First-principles data

## Na$_8$Ta$_2$WSe$_{12}$ (Cc, No. 9), (10$\bar{1}$) face
r2SCAN+rVV10 results
E$_{surf}$: 0.34 J/m²

## CoNbO$_4$ (C2/m, No. 12), (40$\bar{1}$) face, spin-unpolarized
r2SCAN+U results
E$_{surf}$: 1.15 J/m²

## Zr6N2O (Pnnm), (001) surface, 4.9 Å film
vdW-DF2 results
remark: doubtful: it includes the strain energy of another functional's geometry
E$_{surf}$: 1.84 J/m²

## Cs$_{10}$MoAs$_{14}$O$_3$SI$_2$ (P1, No. 1), (1$\bar{1}$0) face
r2SCAN+rVV10 results
E$_{surf}$: 0.19 J/m²

## MnIr$_2$ (Cmcm, No. 63), (310) face
r2SCAN results
E$_{surf}$: 2.31 J/m²

## LaAlGe (I4$_1$md, No. 109), (112) face
r2SCAN results
E$_{surf}$: 0.93 J/m²

## La$_3$Ag$_2$Al$_4$ (C2/m, No. 12), (110) face, film 8.5 angstroms in thickness
MS0 results
remark: doubtful: it includes the strain energy of another functional's geometry
E$_{surf}$: 0.97 J/m²

## Fe5Be5GaSi4 (I4), (001) surface, no spin
r2SCAN results
E$_{surf}$: 1.93 J/m²

## MgPd$_6$Ga (Cmmm, No. 65), (221) face
r2SCAN results
E$_{surf}$: 1.36 J/m²

## BeGeP2 (I-42d), (111) surface
r2SCAN+rVV10 results
remark: may be polar
E$_{surf}$: 1.45 J/m²

## CaLa$_2$O$_4$ (Cmce, No. 64), (001) face
r2SCAN results
remark: perhaps lowered by a distortion
E$_{surf}$: 0.61 J/m²

## Ag2SiO3 (Cmc21), (110) surface
r2SCAN results
E$_{surf}$: 0.60 J/m²

## Zr$_6$RuOs$_2$ (I4/mcm, No. 140), (112) face
r2SCAN results
E$_{surf}$: 1.99 J/m²

## K (P6$_3$/mmc, No. 194), (111) face
r2SCAN results
E$_{surf}$: 0.12 J/m²
experiment: K (bcc, Im-3m): mean surface energy 0.149 J/m²

## YCuSe$_2$ (P3m1, No. 156), (11$\bar{2}$0) face, film 8.1 angstroms in thickness
AM05 results
remark: doubtful: it includes the strain energy of another functional's geometry
E$_{surf}$: 0.60 J/m²

## In$_2$GeSe (I$\bar{4}$2d, No. 122), (110) face
r2SCAN results
E$_{surf}$: 0.48 J/m²

## BiScS$_2$ (R$\bar{3}$m, No. 166), (01$\bar{1}$2) face, terminated by S over BiSc
r2SCAN results
E$_{surf}$: 0.40 J/m²

## Na$_3$VMn$_6$Ga$_2$As$_8$ (P$\bar{3}$m1, No. 164), (10$\bar{1}$0) face
r2SCAN results
E$_{surf}$: 0.65 J/m²

## HfZr$_3$O (Pm$\bar{3}$m, No. 221), (111) face
r2SCAN results
E$_{surf}$: 1.87 J/m²

## Li$_3$BaCuTe$_3$ (Pmm2, No. 25), (012) face
r2SCAN+rVV10 results
E$_{surf}$: 0.39 J/m²

## BaGeP$_2$ (I$\bar{4}$2d, No. 122), (110) face, film 5.1 angstroms in thickness
HISS results
remark: doubtful: it includes the strain energy of another functional's geometry
E$_{surf}$: 0.48 J/m²

## MgGeAs$_2$ (I$\bar{4}$2d, No. 122), (102) face
r2SCAN+rVV10 results
E$_{surf}$: 0.80 J/m²

## Ca$_3$Fe$_3$SbSi$_2$O$_{14}$ (P321, No. 150), (10$\bar{1}$0) face
r2SCAN+U+rVV10 results
E$_{surf}$: 1.21 J/m²

## CaHfO3 (R-3), (0001) surface, 10.1 Å film
r2SCAN results
E$_{surf}$: 0.98 J/m²

## GaAlN$_2$ (Pna2$_1$, No. 33), (100) face
r2SCAN results
E$_{surf}$: 2.14 J/m²

## PtS2 (Fd-3m), (001) surface, 7.5 Å film
LDA results
remark: doubtful: it includes the strain energy of another functional's geometry
E$_{surf}$: 0.99 J/m²

## wurtzite-stannite Cu$_2$HgSiSe$_4$, (230) face, terminated by a half layer of Cu$_4$Hg$_2$Si$_2$Se$_6$ over Se
r2SCAN results
E$_{surf}$: 0.27 J/m²

## Zr3SnO8 (P-43m), (110) surface
PBEsol results
E$_{surf}$: 1.87 J/m²

## Nb3Si2 (P4/mbm), (100) surface, 16.8 Å film
PBEsol results
E$_{surf}$: 2.70 J/m²

## La$_3$Pd$_3$Al (Cmcm, No. 63), (113) face
r2SCAN results
E$_{surf}$: 0.98 J/m²

## rucklidgeite (PbBi$_2$Te$_4$), (0001) face
r2SCAN+rVV10 results
E$_{surf}$: 0.15 J/m²

## double perovskite La$_2$NiMnO$_6$ (P2$_1$/c, No. 14), (111) face, terminated by 2 O over 2 O and O
r2SCAN+U results
E$_{surf}$: 1.35 J/m²